First-principles data

Crystal  Space group  System  Theory  CBM effective mass [m0]
N2O  Pnma  at 6 GPa  HSE06+D3  1.60